DFT results

At the DFT (r2SCAN) level, CuCr5S8 (No. 216) shows a ρ_calc of 3.91 g/cm^3.
At the r2SCAN+rVV10 level, La2PNSe4 (P21) shows a ρ_calc of 5.66 g/cm^3 and a formation energy with respect to competing phases of 96 meV/atom.